crystal; space group; theory; result
Al5Mn2; No. 194; r²SCAN; "energy above the convex hull 12 meV atom⁻¹; cohesive energy of the solid 3.72 eV atom⁻¹; DOS at the Fermi level 0.28 per eV per atom; band value of the electronic specific heat coefficient 4.62 mJ/(mol K²); density 3.97 g cm⁻³"
MgSc2; No. 12; r²SCAN; "energy above the convex hull 27 meV atom⁻¹; cohesive energy of the solid 3.26 eV atom⁻¹; DOS at the Fermi level 0.80 per eV per atom; band value of the electronic specific heat coefficient 5.64 mJ/(mol K²); density 2.60 g cm⁻³"
InMgNi; No. 70; r²SCAN; "energy above the convex hull 0.0 meV atom⁻¹; cohesive energy of the solid 3.14 eV atom⁻¹; DOS at the Fermi level 0.25 per eV per atom; band value of the electronic specific heat coefficient 1.74 mJ/(mol K²); density 6.39 g cm⁻³"
Bi2PtSe2Sn2; No. 12; r2SCAN+rVV10; "energy above the convex hull 112 meV atom⁻¹; cohesive energy of the solid 3.67 eV atom⁻¹; DOS at the Fermi level 0.42 per eV per atom; band value of the electronic specific heat coefficient 6.93 mJ/(mol K²); density 8.85 g cm⁻³; E_form (SOC) -0.283 eV atom⁻¹"
Ca4N2Sn3Sr3; No. 65; r²SCAN; "energy above the convex hull 27 meV atom⁻¹; cohesive energy of the solid 3.62 eV atom⁻¹; DOS at the Fermi level 0.16 per eV per atom; band value of the electronic specific heat coefficient 4.7 mJ/(mol K²); density 4.24 g cm⁻³; E_form (SOC) -0.866 eV atom⁻¹"
Y3IrGa3Si2; P-62m; r²SCAN; "energy above the convex hull 62 meV atom⁻¹; cohesive energy of the solid 5.00 eV atom⁻¹; DOS at the Fermi level 0.22 per eV per atom; band value of the electronic specific heat coefficient 4.59 mJ/(mol K²); density 6.97 g cm⁻³; E_form (SOC) -0.849 eV atom⁻¹"
Ti6CSb2; I4/mmm; r²SCAN; "energy above the convex hull 74 meV atom⁻¹; cohesive energy of the solid 5.09 eV atom⁻¹; DOS at the Fermi level 0.64 per eV per atom; band value of the electronic specific heat coefficient 13.50 mJ/(mol K²); density 6.16 g cm⁻³; E_form (SOC) -0.552 eV atom⁻¹"
CoZn5; No. 65; r²SCAN; "energy above the convex hull 64 meV atom⁻¹; cohesive energy of the solid 2.02 eV atom⁻¹; DOS at the Fermi level 0.28 per eV per atom; band value of the electronic specific heat coefficient 3.90 mJ/(mol K²); density 8.15 g cm⁻³"
Y3Au2Ga7; Cmmm; r²SCAN; "energy above the convex hull 46 meV atom⁻¹; cohesive energy of the solid 3.90 eV atom⁻¹; DOS at the Fermi level 0.39 per eV per atom; band value of the electronic specific heat coefficient 11.2 mJ/(mol K²); density 8.02 g cm⁻³; E_form (SOC) -0.661 eV atom⁻¹"
Ni2Si3W; No. 26; r²SCAN; "energy above the convex hull 47 meV atom⁻¹; cohesive energy of the solid 5.59 eV atom⁻¹; DOS at the Fermi level 0.21 per eV per atom; band value of the electronic specific heat coefficient 2.88 mJ/(mol K²); density 8.33 g cm⁻³; E_form (SOC) -0.363 eV atom⁻¹"
Pt2Rh6W; No. 12; r²SCAN; "energy above the convex hull 29 meV atom⁻¹; cohesive energy of the solid 5.94 eV atom⁻¹; DOS at the Fermi level 0.97 per eV per atom; band value of the electronic specific heat coefficient 20.52 mJ/(mol K²); density 15.45 g cm⁻³; E_form (SOC) -0.158 eV atom⁻¹"
Ca2CoIr; No. 160; r2SCAN+rVV10; "energy above the convex hull 79 meV atom⁻¹; cohesive energy of the solid 4.43 eV atom⁻¹; DOS at the Fermi level 0.44 per eV per atom; band value of the electronic specific heat coefficient 4.20 mJ/(mol K²); density 5.20 g cm⁻³; E_form (SOC) -0.164 eV atom⁻¹"
AsCeORh; No. 129; r²SCAN; "energy above the convex hull 0.0 meV atom⁻¹; cohesive energy of the solid 5.92 eV atom⁻¹; DOS at the Fermi level 0.83 per eV per atom; band value of the electronic specific heat coefficient 7.84 mJ/(mol K²); density 7.98 g cm⁻³"
Cu3GeTe4; I-42m; r2SCAN+rVV10; "energy above the convex hull 0.0 meV atom⁻¹; cohesive energy of the solid 3.43 eV atom⁻¹; DOS at the Fermi level 0.41 per eV per atom; band value of the electronic specific heat coefficient 7.76 mJ/(mol K²); density 6.23 g cm⁻³; E_form (SOC) -0.111 eV atom⁻¹"
Zr4PtAl; I422; r²SCAN; "energy above the convex hull 28 meV atom⁻¹; cohesive energy of the solid 5.93 eV atom⁻¹; DOS at the Fermi level 0.91 per eV per atom; band value of the electronic specific heat coefficient 12.90 mJ/(mol K²); density 7.93 g cm⁻³; E_form (SOC) -0.593 eV atom⁻¹"
PtSr4; No. 64; r2SCAN+rVV10; "energy above the convex hull 1 meV atom⁻¹; cohesive energy of the solid 3.21 eV atom⁻¹; DOS at the Fermi level 0.64 per eV per atom; band value of the electronic specific heat coefficient 7.55 mJ/(mol K²); density 4.02 g cm⁻³; E_form (SOC) -0.405 eV atom⁻¹"